Gd₂Si₂O₇ [C2/m] was studied in r2SCAN meta-GGA, where its convex hull distance ΔE_hull equals 9 meV atom⁻¹, its cohesive energy per atom equals 6.82 eV atom⁻¹ and its theoretical density equals 5.41 g/cm3. In the lab, Gd2Si2O7 (phase not stated) shows a density of 5.34 g/cm³. GaAsO₄ [C222₁] was studied in r2SCAN meta-GGA, where its convex hull distance ΔE_hull equals 13 meV atom⁻¹, its cohesive energy per atom equals 4.48 eV atom⁻¹ and its theoretical density equals 3.90 g/cm3. Measurements on GaAsO4 (hexagonal, P3121) find a density of 4.2 g/cm³ (calculated from X-ray cell). BiPdSbO6 [P-31c] was studied in r2SCAN meta-GGA, where its convex hull distance ΔE_hull equals 0.0 meV atom⁻¹, its cohesive energy per atom equals 4.05 eV atom⁻¹, its theoretical density equals 7.46 g/cm3 and its formation enthalpy with spin-orbit coupling equals -1.099 eV atom⁻¹. Within r2SCAN+U+rVV10, MoTlRbBr₆ [P3̄1c] is found to have a convex hull distance ΔE_hull of 68 meV atom⁻¹, a theoretical density of 4.40 g/cm3 and a formation enthalpy with spin-orbit coupling of -1.017 eV atom⁻¹.